Calculated properties

calcium thiogallate [#66] was studied in DFT (r2SCAN), where its cell volume equals 621.0 Å³ and its number of atoms in the cell equals 28.